AgCu9 (Pmmm); r2SCAN+rVV10; cell volume (Z = 1) 119.0 Å³
Mn1 S6 Ti2 (P3̄m1, trigonal); DFT-HSE06; conventional cell volume 197.2 Å³; number of formula units Z 1; volume per atom 21.91 Å³
Al1 In3 Ir4 Rh4 Zn4 (P4̄3m, cubic); DFT-HSE06; volume of the conventional unit cell 233.7 Å³; number of formula units Z 1
Ga1 K1 S1 Se1 (C2/m, monoclinic); DFT (LDA); unit cell volume 391.6 Å³; number of atoms in the cell 16